Calculated properties

1. zinc blende boron monoarsenide, biaxially strained by -1.2% in the (111) plane: PBE+D2 direction-averaged hole mass mh (harmonic mean) 0.235 m0, strain energy Es 4.622 meV atom⁻¹, average in-plane stress (tensile positive) -4.541 GPa